DFT results

With r²SCAN, we obtain for Ag2Sc2GeO6 (space group C2/m) an electron density of states mass of 0.67 m_e, an effective density of conduction states at 300 K of 1.4e+19 per cm³, a distance to the next conduction band of 1.36 eV, a hole mass of 1.6 m_e, a hole density of states mass of 1.6 m_e and an effective density of valence states at 300 K of 5e+19 per cm³.